Calculated properties

K₂SrP₂O₆ (C2/m, no. 12) by r2SCAN → constant-volume heat capacity (Cv, 50 K) 56 J/(mol K), constant-volume heat capacity (Cv, 100 K) 117 J/(mol K), constant-volume heat capacity (Cv, 200 K) 173 J/(mol K), constant-volume heat capacity (Cv, 298 K) 202 J/(mol K), constant-volume heat capacity (Cv, 600 K) 246 J/(mol K), constant-volume heat capacity (Cv, 1000 K) 263 J/(mol K)
TiTe (P-6m2, no. 187) by r2SCAN → hull distance 111 meV/atom, cohesive energy of the solid 4.19 eV/atom, density of states at the Fermi energy 0.25 per eV per atom, bare Sommerfeld coefficient 1.18 mJ/(mol K²), density ρ 6.86 g cm⁻³, heat of formation with spin-orbit effects included -0.701 eV/atom
Ti₄PdCu (P4/mmm, no. 123) by PBEsol+DMFT → electronic specific-heat coefficient γ 6.966 mJ/(mol K²)
LaMg₇Al₅ (Imm2, no. 44) by r2SCAN → hull distance 26 meV/atom, cohesive energy of the solid 2.73 eV/atom, density of states at the Fermi energy 0.40 per eV per atom, bare Sommerfeld coefficient 12.2 mJ/(mol K²), density ρ 2.71 g cm⁻³
ordered ZnIn₀.₅Ga₁.₅ (C2/m, no. 12) by r2SCAN → hull distance 62 meV/atom, cohesive energy of the solid 2.25 eV/atom, density of states at the Fermi energy 0.29 per eV per atom, bare Sommerfeld coefficient 2.04 mJ/(mol K²), density ρ 6.41 g cm⁻³
Y₃Ga₃Si₂ (Cmcm, no. 63) by r2SCAN → hull distance 60 meV/atom, cohesive energy of the solid 4.51 eV/atom, density of states at the Fermi energy 0.44 per eV per atom, bare Sommerfeld coefficient 8.32 mJ/(mol K²), density ρ 5.30 g cm⁻³
YNbGa (P4/nmm) by r2SCAN → hull distance 33 meV/atom, cohesive energy of the solid 4.94 eV/atom, density of states at the Fermi energy 0.41 per eV per atom, bare Sommerfeld coefficient 2.88 mJ/(mol K²), density ρ 6.37 g cm⁻³
Co₄Ni (Immm, no. 71), (100) in-plane biaxial strain of -2% by PBEsol+DMFT → electronic specific-heat coefficient γ 61.05 mJ/(mol K²)
amorphous Ta56Ti37Nb7 oxide by r²SCAN+rVV10 (remark: a learned potential made the glass) → S_vib at T = 300 K 2.31 k_B per atom, zero-point vibrational energy 72.9 meV/atom
Ti5VN3 (Cmmm) by r2SCAN → hull distance 40 meV/atom, cohesive energy of the solid 6.10 eV/atom, density of states at the Fermi energy 0.42 per eV per atom, bare Sommerfeld coefficient 8.91 mJ/(mol K²), density ρ 5.12 g cm⁻³
Y₁₂Co₆Ag (Im-3, no. 204) by r2SCAN → hull distance 32 meV/atom, cohesive energy of the solid 4.32 eV/atom, density of states at the Fermi energy 0.84 per eV per atom, bare Sommerfeld coefficient 37.4 mJ/(mol K²), density ρ 5.56 g cm⁻³
Ca₂CoAu₃ (C2/m, no. 12) by PBEsol+DMFT → electronic specific-heat coefficient γ 14.658 mJ/(mol K²)
RbTe₂O₆ (C2/m, no. 12) by r²SCAN, harmonic → upper-to-lower edge frequency ratio of the lowest phonon band gap (r2SCAN, 1 if no gap) 1.04, zero-point energy (r2SCAN) 62.9 meV/atom, lattice vibrational entropy (r2SCAN, T = 298 K) 207.9 J/(mol K)
CsCl-type ScAl by r2SCAN → mean coefficient of linear thermal expansion at T = 300 K 12.22 10⁻⁶/K, Grüneisen constant γ at 300 K 1.525, molar heat capacity at constant pressure and 300 K 46.34 J/(mol K), S_298.15 52.94 J/(mol K)
cubic quadruple perovskite CaMn₇O₁₂ by r²SCAN+U → hull distance 0.0 meV/atom, density of states at the Fermi energy 0.12 per eV per atom, bare Sommerfeld coefficient 5.8 mJ/(mol K²), density ρ 5.08 g cm⁻³
Al₂(CN₂)₃ (R-3c, no. 167) by r2SCAN → constant-volume heat capacity (Cv, 50 K) 10 J/(mol K), constant-volume heat capacity (Cv, 100 K) 45 J/(mol K), constant-volume heat capacity (Cv, 200 K) 118 J/(mol K), constant-volume heat capacity (Cv, 298 K) 161 J/(mol K), constant-volume heat capacity (Cv, 600 K) 219 J/(mol K), constant-volume heat capacity (Cv, 1000 K) 246 J/(mol K)